Compound, Symmetry, Functional, Remark, Result
NaPbI3, Pm-3m, PET-OMAD-S (machine-learned potential), -, conventional cell volume (Z = 1) 239.2 Å³
Sc₅Pt₄Mg, P4/mmm, PBEsol, -, conventional cell volume (10 atoms) 181.4 Å³
SiF₄, I4̄3m, CHGNet 0.3.0+D3(BJ) (machine-learned potential), -, conventional cell volume 149.7 Å³; number of atoms in the cell 10
Na₂SrO₂, P3̄m1, r2SCAN+rVV10, -, conventional cell volume 74.35 Å³; number of formula units Z 1; volume per atom 14.87 Å³
GaAlAs2, P3m1, GFN1-xTB (tight binding), -, conventional cell volume 182.5 Å³; number of formula units Z 2
Mg₅Ni₃Sb, C222, PBE, -, conventional cell volume 650.5 Å³; number of atoms in the cell 36; volume per atom 18.07 Å³
NbSn₂S₅Se, P3m1, rev-vdW-DF2, -, conventional cell volume (Z = 1) 198.6 Å³; volume per atom 22.06 Å³
Cd₂Sn₃O₈, C2/m, SevenNet-0 (machine-learned potential), -, conventional cell volume 369.9 Å³; number of atoms in the cell 26
YZr₂NbO₈, I4̄, r2SCAN, -, conventional cell volume 281.6 Å³; number of atoms in the cell 24
MgCdIn₄O₈, F4̄3m, PBE, -, conventional cell volume 792.3 Å³; number of formula units Z 4; volume per atom 14.15 Å³
SrLaAgTe3, Cmcm, r2SCAN+rVV10, -, conventional cell volume 783.8 Å³; number of formula units Z 4; volume per atom 32.66 Å³
Ti₂PtAl₃, P6₃/mmc, MS-B86bl, doubtful, conventional cell volume 190.1 Å³; number of atoms in the cell 12